Calculated properties

formula, symmetry, case, method, remark, result
LaY3Cu4, P4/mmm, -, r²SCAN, -, ε2^inter(3 eV) 11; ε2^inter(5 eV) 8.9
R-3m AgInO2(01-12)/P6_3/mmc ScAl3C3(10-14), -, -, r²SCAN+rVV10, -, interface separation energy 2.96 J/m^2; closest atomic contact across the interface 1.79 Å; interfacial dipole energy -0.796 eV
Mg3Pb4S3Se4, R3m, -, GGA-PBEsol, -, lattice constant a 4.024 Å; lattice parameter c 70.81 Å; density 6.592 g/cm3; average nearest-neighbor distance 2.824 Å
hexagonal BN, -, substitutional germanium on the boron site, r²SCAN+rVV10 with HSE06 band edges, "The perfect crystal gains by a distortion that a defect or a carrier set off in another calculation, so it is probably unstable at 0 K, and these numbers are for the undistorted form", unpaired electron number in the q = +1 state 0.00; unpaired electron number in the q = 0 state 1; unpaired electron number in the q = -1 state 0.00
Hf2ZrPd4Sb4, I-42m, -, HSE06 + SOC, -, undoped Seebeck coefficient at 600 K 28 μV K⁻¹; undoped Seebeck coefficient at 900 K 6 μV K⁻¹
Sr3UZr2N6, C2/m, 300 K, r²SCAN, "metallic, and in good metals electrons carry most of the heat; the lattice part leaves out scattering by electrons, so may be too high", lattice thermal conductivity κL in the a direction 7.2 W/m-K; lattice thermal conductivity κl in the b direction 6.8 W/m-K; κph ∥ c 7.2 W/m-K
PrAsO4, I41/a, -, r²SCAN, -, mh* (ab plane) 5.2 m₀; hole effective mass along [001] 6.6 m₀
TiNi2In5, I4/mmm, -, r²SCAN, -, elastic shear modulus 44.6 GPa; Young's modulus 116 GPa; Poisson's ratio 0.30; density 8.50 g/cm3; bulk modulus 94.8 GPa; elastic anisotropy (universal index) 0.03
MnPdAu2, I-4m2, -, r²SCAN, -, ε2^inter(3 eV) 15; ε2^inter(5 eV) 5.0
Zr2Co5AlB2, P4/mbm, -, r²SCAN, -, net spin moment 0.16 μ_B/atom
amorphous Zn46Sn29Ga20In5 oxide, -, -, r²SCAN, a learned potential made the glass, DC dielectric constant 14.904
CaCu2O3, Cmmm, -, r²SCAN, -, pressure shift rate of the highest-frequency vibrational mode 4.1 cm-1/GPa; Grüneisen parameter of the highest-frequency mode 0.64; minimum of −∂ln ωi/∂ln V over modes with ωi ≥ 50 cm-1 -0.8; bulk modulus B 99 GPa
AcPtSn2, Cmcm, -, r²SCAN, -, L* (CIELAB colour) 75; CIELAB red-green coordinate a* 0.00; CIE 1976 b* coordinate 1; CIELAB chroma C* 1
ScHf2Te4, C2/m, -, r²SCAN+rVV10, -, average interband dielectric loss factor ε″ over the 800–2500 nm band 14
GdCo3, R-3m, -, r²SCAN, -, d ln M/d ln V 0.43; bulk modulus 117 GPa
Cu2B2Te3Se, C2, -, r²SCAN, -, cell volume per atom 20.4 Å³/atom
Mn2Co3Si, P-3m1, -, r²SCAN, -, ΔEf -0.40 eV atom⁻¹
Pd5CuAu6, Immm, -, r²SCAN, -, "ħω_p (intraband, unscreened) 5.79 eV; smallest eigenvalue of the unscreened plasma frequency tensor 5.48 eV; lowest-energy plasmon 22.76 eV; Q_LSP (−ε′/ε″) at 633 nm 0.44; solar absorptance at zero transmittance 35 %; visible light transmittance of a 10 nm film 30 %"
YMg2Sn3, Cmmm, -, r²SCAN, -, L* (CIELAB colour) 83; CIELAB red-green coordinate a* 4; CIE 1976 b* coordinate 0.00; CIELAB chroma C* 4
MoFe3Pt12, P4/mmm, -, r²SCAN, -, net spin moment 0.05 μ_B/atom
C2H3AuClN, P21/m, -, DD-r²SCANH, -, computed Eg^dir 6.123 eV
AlCr3VS8, R3m, 600 K, r²SCAN, -, upper cut-off frequency enclosing 50% of the integrated spectral thermal conductivity κ(ω) 55 cm-1; upper cut-off frequency enclosing 90% of the integrated spectral thermal conductivity κ(ω) 110 cm-1
Zn4O(AsO4)2, P2_1/c, "substitutional chlorine on the oxygen site, Wyckoff position 4e at (0.49, 0.17, 0.01)", r²SCAN with HSE06 band edges, -, (1+/1−) thermodynamic transition level above the valence band edge 3.50 eV
Tl3Cu2SnBr9, P-3m1, -, r²SCAN+rVV10, -, ΔEf -0.72 eV atom⁻¹